Computed values

Formula; Symmetry; Case; Functional; Remark; Result
Br4I2Na2Te; I4/m; -; r²SCAN; doubtful; electron effective mass 0.25 m_e
pyrite-type platinum dinitride; -; +1.5% uniaxial strain along [001]; r²SCAN; -; volume 9.4 Å³/atom
GaISb; C2/m; -; r2SCAN+rVV10; -; volume 36.1 Å³/atom
NiRhTi6; I4/mmm; -; r²SCAN; -; resistivity times mean free path along worst axis 15.6 ×10⁻¹⁶ Ω m²
Zr4Te3S; Pm; -; r²SCAN; -; "mean distance from Te to its 6 nearest neighbours 2.950 Å; mean distance from S to its 6 nearest neighbours 2.800 Å"
Co2Hf5Pt; I4/mcm; -; r²SCAN; -; "states at Fermi level with spin-orbit coupling 1.06 per eV per atom; cohesive energy with spin-orbit coupling 6.01 eV/atom"
InThNS2; P4/nmm; -; r²SCAN; -; "electron density of states mass 0.98 m_e; effective density of conduction states at 300 K 2.5e+19 per cm³; distance to the next conduction band 0.35 eV; hole mass 1.2 m_e; hole density of states mass 5.0 m_e; effective density of valence states at 300 K 2.8e+20 per cm³"
Tl3Ac2BiS6; C2/m; -; r2SCAN+rVV10; -; volume 29.4 Å³/atom